At the PET-OMat-S (machine-learned potential) level, Ga2SbAs [Cm] (Cm order with 54% unlike pairs) shows a relative energy vs. P3m1 ordering of -5.012 meV per atom.